DFT results

Al3IrHf3Si2 (space group P-62m, no. 189) / TPSS / unit cell volume (9 atoms): 147.7 Å³
Al2SeS (space group P2/m, no. 10) / BLYP+D3(BJ) / unit cell volume: 181.8 Å³ / number of formula units Z: 2 / volume per atom: 22.72 Å³
VAg2PO6 (space group C2/m, no. 12) / PBEsol / unit cell volume: 487.7 Å³ / number of atoms in the cell: 40
Sc8Se7S5 (space group C2) / MACE-MPA-0 (machine-learned potential) / unit cell volume: 926.3 Å³ / number of formula units Z: 2
Pb4MgS4Se (space group C2/m, no. 12) / HSE06 / unit cell volume (Z = 2): 511.2 Å³ / volume per atom: 25.56 Å³
Rb2CuRhCl6 (space group Fm-3m) / r2SCAN+rVV10 / unit cell volume: 909.6 Å³ / number of formula units Z: 4
Sn3Sr2Ba2Si (space group Imm2, no. 44) / PBEsol / unit cell volume: 545.9 Å³ / number of formula units Z: 2 / volume per atom: 34.12 Å³
In2SbAs (space group P-4m2, no. 115) / PBE / unit cell volume: 132.0 Å³ / number of atoms in the cell: 4 / volume per atom: 33.01 Å³
C14 Os2La / SCAN / unit cell volume (12 atoms): 225.0 Å³
BaVAsO6 (space group P312) / r2SCAN / unit cell volume: 123.9 Å³ / number of atoms in the cell: 9
2H-gold / LDA / unit cell volume (2 atoms): 33.25 Å³
Sr2PbS4 (space group P21/m) / TM / unit cell volume: 377.9 Å³ / number of atoms in the cell: 14
Mo12Gd7TlO48 (space group Cm, no. 8) / r2SCAN / unit cell volume: 2346 Å³ / number of formula units Z: 2
Cu2TeS (space group P-4m2, no. 115) / HSE06 / unit cell volume (4 atoms): 83.60 Å³
GaInPAs (space group R3m, no. 160) / WC / unit cell volume (hexagonal axes, 12 atoms): 294.5 Å³
CuK5Sb2 (space group R-3m, no. 166) / r2SCAN+rVV10 / unit cell volume (hexagonal axes): 838.1 Å³ / number of formula units Z: 3 / volume per atom: 34.92 Å³
δ′-Ti2N (space group I41/amd) / PBE / unit cell volume: 152.7 Å³ / number of atoms in the cell: 12
AgTiHf (space group P4/nmm, no. 129) / PBEsol / unit cell volume (Z = 2): 108.8 Å³
BaSr5SSe3Te2 (space group Cm) / PBEsol / unit cell volume: 770.8 Å³ / number of formula units Z: 2
Dy3FeGaSe7 (space group P63) / r2SCAN / unit cell volume (24 atoms): 560.4 Å³
InSc6N7 (space group Immm, no. 71) / PET-MAD-S 1.6 (machine-learned potential) / unit cell volume (28 atoms): 320.9 Å³
Sc11CsTe8Se8 (space group R-3m, no. 166) / r2SCAN+rVV10 / unit cell volume (hexagonal axes): 2556 Å³ / number of formula units Z: 3
Al3YN4 (space group P-43m, no. 215) / PBEsol / unit cell volume: 97.20 Å³ / number of formula units Z: 1 / volume per atom: 12.15 Å³
RbTaF6 (space group R-3m) / r2SCAN / unit cell volume (hexagonal axes): 404.2 Å³ / number of atoms in the cell: 24 / volume per atom: 16.84 Å³